Computed values

r2SCAN predicts that Ca3Au2In4 in C2/m has a total DOS at the Fermi energy calculated with SOC of 0.41 per eV per atom.